Q: What does r2SCAN give for V_Sn-mediated W_Sn diffusion in rutile SnO2 (P42/mnm, No. 136) (doubly negative)?
A: The ΔEm ([0 0 1] direction) is 3.88 eV, the maximum saddle-point energy of jumps in which the solute moves is 3.60 eV and the activation barrier for 3D migration (upper bound) is 5.66 eV.

Task: estimate the RPA+ on r2SCAN's orbitals result for V_B-mediated Si_B diffusion in zinc blende BAs (doubly negative) (remark: r2SCAN's own value at that k-point differs by 0.41 eV from that with the cell's usual sampling, so the defect's levels disperse or its state differs; this method missed its lab check).
Answer: activation energy for 3D migration 3.65 eV

Task: estimate the r2SCAN result for interstitial He diffusion in fluorite-type CaF2 (Fm-3m, No. 225) (net charge 0).
Answer: migration barrier for 3D diffusion 1.55 eV

Task: estimate the RPA+ on HSE06's orbitals result for interstitial Cl diffusion in corundum Al2O3 (singly positive) (remark: this method missed its lab check).
Answer: activation energy for 3D migration 1.73 eV

Q: What does r2SCAN give for interstitial Pt diffusion in β-Ga2O3 (C2/m, No. 12) (net charge 0)?
A: The ΔEm ([0 1 0] direction) is 0.87 eV, the Em in the (2 0 -1) plane (upper bound) is 2.33 eV and the activation barrier for 3D migration (upper bound) is 2.78 eV.

Q: What does RPA+ on r2SCAN's orbitals give for interstitial Ag diffusion in bixbyite In2O3 (singly positive) (remark: this method missed its lab check)?
A: The activation energy for 3D migration is 1.25 eV.

Q: What does RPA+ on HSE06's orbitals give for interstitial Cr diffusion in α-quartz SiO2 (net charge 0, unpaired electrons: 4) (remark: r2SCAN's value in the smaller cell, where this and the later corrections are taken, differs from the larger cell's by 0.24 eV; this method missed its lab check)?
A: The barrier height for migration in the [0 0 1] direction is 1.03 eV.

Task: estimate the HSE06 result for interstitial Br diffusion in zinc blende ZnTe (singly negative) (remark: this method missed its lab check).
Answer: activation energy for 3D migration 0.88 eV

Q: What does HSE06 give for Hf migration by the interstitial mechanism in Sc2O3 (Ia-3) (bixbyite, charge +2, unpaired electrons: 2)?
A: The migration barrier for 3D diffusion is 2.24 eV.

Task: estimate the RPA+ on HSE06's orbitals result for interstitial He diffusion in zircon-type HfSiO4 (net charge 0) (remark: this method missed its lab check).
Answer: barrier height for migration in the [0 0 1] direction 0.06 eV

Q: What does r2SCAN give for interstitial In diffusion in bulk 2H-MoS2 (P63/mmc, No. 194) (singly positive) (remark: r2SCAN's barrier changed by -0.25 eV from the smaller supercell to the larger, so it may not be converged in the cell's size)?
A: The migration barrier within the (0 0 1) plane is 1.43 eV.

Q: What does r2SCAN give for V_O-mediated N_O diffusion in garnet Y3Al5O12 (singly positive) (remark: this method missed its lab check)?
A: The activation energy for 3D migration is 1.43 eV.

Q: What does HSE06 give for V_B-mediated In_B diffusion in zinc blende BN (F-43m, No. 216) (triply negative)?
A: The migration barrier for 3D diffusion is 3.46 eV and the maximum saddle-point energy of jumps in which the solute moves is 0.08 eV.

Q: What does r2SCAN give for interstitial Br diffusion in zinc blende GaAs (singly positive) (remark: not checked against measurements)?
A: The activation energy for 3D migration is 1.13 eV.

Q: What does r2SCAN+rVV10 on a learned potential's paths give for K migration by the interstitial mechanism in K2PtCl4 (P4/mmm) (charge: 1, path: the easiest)?
A: The migration energy ΔEm is 0.51 eV.

Task: estimate the r2SCAN result for V_Y-mediated Hf_Y diffusion in bixbyite Y2O3 (Ia-3, No. 206) (doubly negative).
Answer: migration barrier for 3D diffusion 3.47 eV and maximum saddle-point energy of jumps in which the solute moves 3.47 eV